Simulation summary

DyNiSb₂ (space group P4/nmm, No. 129), (101) face, without spin polarization | r²SCAN | electron work function 4.54 eV
Ba₉Ga₄ (space group I4/m, No. 87) | r²SCAN | fractional change in magnetic moment per fractional change in volume 6.86 | K 16.4 GPa